Computed values

| Formula | Space group | Method | Remark | Result |
|---|---|---|---|---|
| iron(III) phosphate-II | - | DFT-PBE | not the ground state | conventional cell volume 272.1 Å³; number of formula units Z 4 |
| Na2LiRhCl6 (sodium lithium rhodium chloride) | R3, No. 146 | DFT (r2SCAN) | - | conventional cell volume (hexagonal axes, 30 atoms) 709.2 Å³ |